Simulation summary

compound  symmetry  theory  remark  result
F-43m ZnSe(110) on Pbam PbZrO3(001)  -  r2SCAN+rVV10 with HSE06 band edges  -  valence offset (film less substrate) 1.32 eV; conduction offset (film less substrate) 0.132 eV
Ba3Sc2O5F2  I4/mmm  r2SCAN  -  electron Frohlich coupling 2.81; electron polaron binding 163 meV; electron polaron mass 1.1 m_e; hole Frohlich coupling 5.85; mean longitudinal polar phonon 56 meV
V5Cr4Ru  P4/mmm  r2SCAN  -  permittivity at 633 nm (ε1) 18; permittivity at 633 nm (ε2) 31
Mo(100) contact to PbI2 monolayer  -  r2SCAN+rVV10 with HSE06 band edges  the sheet didn't stay whole; this method failed a lab check: a barrier's change between two contacts, against spectra  hole barrier 1.358 eV
HfSn2GeO8  Cmmm  WC  -  hole mass (harmonic mean over directions) 1.695 m_e
sodium orthothiostannate  P-42_1c  r2SCAN  -  vibrational free energy (50 K) 32 meV/atom; vibrational free energy (100 K) 29 meV/atom; vibrational free energy (200 K) 10 meV/atom; vibrational free energy (298 K) -19 meV/atom; vibrational free energy (600 K) -151 meV/atom; vibrational free energy (1000 K) -386 meV/atom
SrGe2O5  Pbam  r2SCAN  -  density 5.60 g/cm³; energy above competing phases 42 meV/atom; cohesive energy 5.19 eV/atom
Ti6Ga2C  P-3m1  r2SCAN  -  volume 15 Å³ per atom